Calculated properties

SnPb3SSe2Te (Pmmm); LAK; conventional cell volume (8 atoms): 251.9 Å³
intermetallic VMnRuZn (No. 216); PBEsol (remark: doubtful); conventional cell volume: 202.2 Å³; number of atoms in the cell: 16; volume per atom: 12.64 Å³
Zr5S6Te4 (No. 156); r²SCAN+D3(BJ); conventional cell volume (15 atoms): 388.9 Å³
Cu3CdZn2O6 (P3m1); r²SCAN; conventional cell volume: 146.4 Å³; number of atoms in the cell: 12
RuRhAl2 (P4/mmm); MACE-MPA-0 (machine-learned potential); conventional cell volume (4 atoms): 54.20 Å³
intermetallic Ni2Au2In3Sn3 (No. 156); PBEsol; conventional cell volume (10 atoms): 204.9 Å³; volume per atom: 20.49 Å³
intermetallic Ag4Al (No. 166); MACE-MPA-0 (machine-learned potential); conventional cell volume (hexagonal axes, 15 atoms): 262.6 Å³; volume per atom: 17.51 Å³
Sb3N5 (No. 63); SevenNet-l3i5 (machine-learned potential); conventional cell volume (Z = 4): 451.2 Å³
HfCr2N (Immm); r²SCAN; conventional cell volume (16 atoms): 215.8 Å³; volume per atom: 13.49 Å³
barium gallium tin hydride BaGaSnH (No. 156); r²SCAN; conventional cell volume: 97.08 Å³; number of atoms in the cell: 4
intermetallic Re3Co3Pt2 (No. 187); PBEsol; conventional cell volume: 104.9 Å³; number of formula units Z: 1
Li6MgI8 (Fm-3m); PBEsol; conventional cell volume: 1647 Å³; number of atoms in the cell: 60; volume per atom: 27.45 Å³
lanthanum palladium manganese germanide LaPdMnGe2 (No. 119); PBEsol; conventional cell volume: 186.9 Å³; number of atoms in the cell: 10; volume per atom: 18.69 Å³
MgS (F-43m); LDA; conventional cell volume: 179.1 Å³; number of atoms in the cell: 8; volume per atom: 22.38 Å³
Y2PtAg (Fm-3m); PBEsol; conventional cell volume: 345.0 Å³; number of formula units Z: 4
SrMn2Al9 (P6/mmm); PBE; conventional cell volume (12 atoms): 220.4 Å³; volume per atom: 18.37 Å³